Calculated properties

* MgBe2H6 (F222): r2SCANh volume of the unit cell (Z = 4) 431.6 Å³
* MnIn5I7 (Cm): r2SCAN+U+rVV10 volume of the unit cell 1091 Å³, number of atoms in the cell 26
* Mo1 O5 W1 (#38): DFT (PBEsol) volume of the unit cell (Z = 2) 182.1 Å³
* tetragonal stannous oxide: PBE+D3(BJ) volume of the unit cell (4 atoms) 69.93 Å³
* Al1 In2 Mg3 P3 S1 Se2 (#31): r2SCAN+rVV10 volume of the unit cell (Z = 4) 1161 Å³
* C5 Pb2 Si3 (#5): DFT (PBE) volume of the unit cell (Z = 2) 264.3 Å³
* As1 Ba1 F1 Zn1 (#129): DFT (PBE) volume of the unit cell 175.3 Å³, number of atoms in the cell 8
* Hg1 Pb3 Se2 Te2 (#156): PET-OMat-S (machine-learned potential) volume of the unit cell (8 atoms) 330.9 Å³
* CdMgSSe (R3m): PET-OMat-S (machine-learned potential) volume of the unit cell (hexagonal axes) 317.0 Å³, number of formula units Z 3
* copper germanium telluride (#8): optPBE-vdW volume of the unit cell (12 atoms) 338.5 Å³
* C2 Co1 Sc1 (#38): DFT (r2SCAN) volume of the unit cell (Z = 2) 83.36 Å³, volume per atom 10.42 Å³
* K2InCr2VS8 (C2/m): DFT (r2SCAN) volume of the unit cell (Z = 2) 666.4 Å³
* La5P4S (Immm): PET-OMat-S (machine-learned potential) volume of the unit cell 544.5 Å³, number of formula units Z 2
* B2 Ca1 Co2 Rh1 (#65): DFT (r2SCAN) volume of the unit cell 136.7 Å³, number of atoms in the cell 12, volume per atom 11.39 Å³
* Ba3 O6 Y2 (#139): DFT (PBEsol) volume of the unit cell (Z = 2) 402.9 Å³, volume per atom 18.31 Å³
* CdZn3S2Se2 (P3m1): SevenNet-l3i5 (machine-learned potential) volume of the unit cell (8 atoms) 186.5 Å³
* Bi1 In2 La1 Te4 (#10): PET-OMat-S (machine-learned potential) volume of the unit cell (8 atoms) 292.1 Å³
* lead(II) molybdate (#141): r2SCAN-L volume of the unit cell (Z = 4) 413.3 Å³
* Pb3S2Br2 (C2/m): DFT (PBEsol) volume of the unit cell (14 atoms) 444.3 Å³
* H1 La1 O2 (#11): DFT (PBEsol) volume of the unit cell 104.6 Å³, number of formula units Z 2
* BaCu2S2 (I41/amd): DFT (r2SCAN) volume of the unit cell (20 atoms) 500.0 Å³, volume per atom 25.00 Å³
* B2 Mg3 (#166): r2SCAN+rVV10 volume of the unit cell (hexagonal axes) 216.9 Å³, number of formula units Z 3
* rock-salt SnSb (Fm-3m): DFT (PBEsol) volume of the unit cell 225.2 Å³, number of formula units Z 4
* B6 Hf2 Mg1 (#191): DFT (LDA) volume of the unit cell (9 atoms) 85.02 Å³
* As3 B4 In4 Sb5 (#25): DFT (PBEsol) volume of the unit cell 373.9 Å³, number of atoms in the cell 16
* Zn2F3I (Cm): PET-MAD-S 1.6+D3(BJ) (machine-learned potential) volume of the unit cell 260.9 Å³, number of formula units Z 2, volume per atom 21.75 Å³
* potassium hexafluorostannate(IV) (#164): DFT (r2SCAN) volume of the unit cell (Z = 1) 137.2 Å³, volume per atom 15.24 Å³
* ordered Hf$_{0.8}$Ti$_{0.2}$C (#166): DFT (r2SCAN) volume of the unit cell (hexagonal axes) 361.2 Å³, number of atoms in the cell 30
* (H3O)2SiF6·2H2O (P21/c): r2SCAN+rVV10 volume of the unit cell (Z = 2) 351.1 Å³
* Co3 Pt4 W2 (#12): DFT (PBEsol) volume of the unit cell 243.1 Å³, number of formula units Z 2, volume per atom 13.51 Å³
* Cs1 Sb1 Te4 (#14): r2SCAN+rVV10 volume of the unit cell (Z = 4) 1016 Å³
* Ga1 Pb1 Y1 (#189): DFT (PBEsol) volume of the unit cell (9 atoms) 216.2 Å³